Computed values

Task: estimate the r2SCAN+rVV10 shifted to the HSE06 gap result for Cs₄InCl₅ (cesium indium chloride) (I4).
Answer: threshold energy for direct absorption of 1 per micrometer 4.43 eV, theoretical E_onset − Eg 0.04 eV, threshold energy for direct absorption of 10 per micrometer 4.43 eV, direct contribution to the absorption coefficient at 589 nm 0.00 per μm and η_max of an ideal 0.5 μm thick solar cell (direct transitions only) 0.0 %

Task: estimate the r2SCAN shifted to the HSE06 gap result for VSbO5 (C2/c).
Answer: threshold energy for direct absorption of 1 per micrometer 4.14 eV, theoretical E_onset − Eg 0.66 eV, threshold energy for direct absorption of 10 per micrometer 4.56 eV, direct contribution to the absorption coefficient at 589 nm 0.00 per μm and η_max of an ideal 0.5 μm thick solar cell (direct transitions only) 0.1 %

Q: What does r2SCAN shifted to the HSE06 gap give for PdBF₅ (P4/n)?
A: The threshold energy for direct absorption of 1 per micrometer is 3.36 eV, the theoretical E_onset − Eg is 0.01 eV, the threshold energy for direct absorption of 10 per micrometer is 4.10 eV, the direct contribution to the absorption coefficient at 589 nm is 0.00 per μm and the η_max of an ideal 0.5 μm thick solar cell (direct transitions only) is 1.3 %.

Q: What does r2SCAN shifted to the HSE06 gap give for Ba5V3O12Cl (P63/m)?
A: The threshold energy for direct absorption of 1 per micrometer is 5.69 eV, the theoretical E_onset − Eg is 0.07 eV, the threshold energy for direct absorption of 10 per micrometer is 5.77 eV, the direct contribution to the absorption coefficient at 589 nm is 0.00 per μm and the η_max of an ideal 0.5 μm thick solar cell (direct transitions only) is 0.0 %.

Q: What does r2SCAN shifted to the HSE06 gap give for BaMg₃TiN₄ (barium magnesium titanium nitride) (Cm)?
A: The threshold energy for direct absorption of 1 per micrometer is 3.63 eV, the theoretical E_onset − Eg is 0.30 eV, the threshold energy for direct absorption of 10 per micrometer is 3.77 eV, the direct contribution to the absorption coefficient at 589 nm is 0.00 per μm and the η_max of an ideal 0.5 μm thick solar cell (direct transitions only) is 0.7 %.

Task: estimate the r2SCAN+rVV10 shifted to the HSE06 gap result for MgAl₂Se₄ (magnesium aluminum selenide) (I4̄).
Answer: threshold energy for direct absorption of 1 per micrometer 3.85 eV, theoretical E_onset − Eg 0.07 eV, threshold energy for direct absorption of 10 per micrometer 4.52 eV, direct contribution to the absorption coefficient at 589 nm 0.00 per μm and η_max of an ideal 0.5 μm thick solar cell (direct transitions only) 0.2 %

Task: estimate the r2SCAN+rVV10 shifted to the HSE06 gap result for Na₃NpO₄(OH)₂·6H₂O (C2/c).
Answer: threshold energy for direct absorption of 1 per micrometer 4.61 eV, theoretical E_onset − Eg 0.92 eV, threshold energy for direct absorption of 10 per micrometer 4.72 eV, direct contribution to the absorption coefficient at 589 nm 0.00 per μm and η_max of an ideal 0.5 μm thick solar cell (direct transitions only) 0.1 %

Q: What does r2SCAN shifted to the HSE06 gap give for K2H2P2O6·2H2O (P21/c)?
A: The threshold energy for direct absorption of 1 per micrometer is 7.08 eV, the theoretical E_onset − Eg is 0.24 eV, the threshold energy for direct absorption of 10 per micrometer is 7.54 eV, the direct contribution to the absorption coefficient at 589 nm is 0.00 per μm and the η_max of an ideal 0.5 μm thick solar cell (direct transitions only) is 0.0 %.

Task: estimate the r2SCAN shifted to the HSE06 gap result for K₂Zn(SO₄)₂·6H₂O Tutton salt.
Answer: threshold energy for direct absorption of 1 per micrometer 7.99 eV, theoretical E_onset − Eg 1.07 eV, threshold energy for direct absorption of 10 per micrometer 8.96 eV, direct contribution to the absorption coefficient at 589 nm 0.00 per μm and η_max of an ideal 0.5 μm thick solar cell (direct transitions only) 0.0 %

Q: What does r2SCAN+rVV10 shifted to the HSE06 gap give for PbCs₂ICl₃ (I4mm)?
A: The threshold energy for direct absorption of 1 per micrometer is 3.26 eV, the theoretical E_onset − Eg is 0.01 eV, the threshold energy for direct absorption of 10 per micrometer is 4.29 eV, the direct contribution to the absorption coefficient at 589 nm is 0.00 per μm and the η_max of an ideal 0.5 μm thick solar cell (direct transitions only) is 2.5 %.

Task: estimate the r2SCAN shifted to the HSE06 gap result for LaAsO4 (I41/a).
Answer: threshold energy for direct absorption of 1 per micrometer 6.32 eV, theoretical E_onset − Eg 0.04 eV, threshold energy for direct absorption of 10 per micrometer 6.87 eV, direct contribution to the absorption coefficient at 589 nm 0.00 per μm and η_max of an ideal 0.5 μm thick solar cell (direct transitions only) 0.0 %

Task: estimate the r2SCAN shifted to the HSE06 gap result for BaBr2F8 (I-4).
Answer: threshold energy for direct absorption of 1 per micrometer 5.31 eV, theoretical E_onset − Eg 0.08 eV, threshold energy for direct absorption of 10 per micrometer 6.62 eV, direct contribution to the absorption coefficient at 589 nm 0.00 per μm and η_max of an ideal 0.5 μm thick solar cell (direct transitions only) 0.0 %